| formula | space group | system | functional | remark | result |
|---|---|---|---|---|---|
| MgRuGa | I4mm, no. 107 | - | SevenNet-0 (machine-learned potential) | - | single-crystal elastic constant C44 36.09 GPa; VRH Poisson's ratio 0.308; longitudinal sound speed in the polycrystalline material 4.367 km s⁻¹; aggregate shear-wave velocity V_S 2.302 km s⁻¹; elastic-constant Debye temperature T_D 303.1 K |
| Cu3NbTe3Se | R3m, no. 160 | - | r²SCAN+rVV10 | - | m* of holes parallel to the (001) plane 0.39 m₀; hole eff. mass (c direction) 0.76 m₀ |
| Ti4VN5 | P63/mmc, no. 194 | - | r²SCAN | - | shear modulus of elasticity 188 GPa; modulus of elasticity in tension 460 GPa |
| SrGe7N10 | Pc, no. 7 | - | HSE06 | - | calculated energy gap 3.8 eV |
| InAlBP3 | P3m1 | on the lattice of InAlBAs3 | MACE-MPA-0 (machine-learned potential) | - | frequency of the lowest Γ-point optical mode (negative values denote imaginary frequencies) 74.46 cm-1 |
| In(IO3)2(OH)·H2O | P-1, no. 2 | - | r²SCAN+rVV10 | - | calculated energy gap 4.0 eV |
| TiTa2NbC4 | P2/m | - | r²SCAN | - | ω_p 6.57 eV; square root of the mean-square Fermi velocity 7.70 ×10⁵ m/s; product of resistivity and mean free path 9.06 ×10⁻¹⁶ Ω m²; minimum plasma frequency 6.35 eV; largest intraband plasma frequency 6.73 eV; resistivity × MFP along the best axis 8.73 ×10⁻¹⁶ Ω m² |
| NaNb4(PO4)6 | R-3, no. 148 | - | r²SCAN | - | Bader partial charge averaged over Na sites 0.91 e; Bader partial charge averaged over Nb sites 2.76 e; Bader partial charge averaged over P sites 3.91 e; Bader partial charge averaged over O sites -1.48 e |
| YPuBr6 | C2, no. 5 | - | r²SCAN+rVV10 | - | Pu spin moment magnitude (with SOC) 4.63 μ_B |
| ZrRu2IrB | P4/mmm, no. 123 | - | r²SCAN | - | electric field gradient V_zz at Zr 0.52 ×10²¹ V/m²; (V_xx − V_yy)/V_zz at the Zr site 0.00; abs(C_Q) for Zr 2.23 MHz; highest-frequency Zr NQR line 0.668 MHz |
| Pd8Au3 | C2/m, no. 12 | - | r²SCAN | - | PDOS(E_F) of palladium 4d orbitals per eV per atom of Pd 1.40; PDOS(E_F) of gold 5d orbitals per eV per atom of Au 0.34 |
| W2(PO4)3 | P21/c, no. 14 | - | r²SCAN+U | - | energy above the hull (EAH) 2 meV atom⁻¹; density 4.83 g/cm³ |
| MnNiPt3 | Cmcm, no. 63 | - | r²SCAN | - | total DOS at the Fermi energy calculated with SOC 0.66 per eV per atom; E_coh (SOC) 5.03 eV/atom |
| Sr4In2N | I41/amd | (001) surface, ending in In over Sr | r²SCAN | - | mean of the two principal surface stresses (tension positive) 0.1 N/m |
| ordered KTe0.5S1.5(011) slab | Pnma, no. 62 | - | HSE06, as a correction to r²SCAN+rVV10 | about 1.2 eV less on a face of like energy | surface HSE06 ionisation potential (IP) for the lowest-energy facet 5.79 eV; surface electron affinity (EA) from the HSE06 hybrid functional 2.74 eV |
| Hf2S3 | C2/m, no. 12 | - | r²SCAN | - | atomic volume 20 Å^3/atom |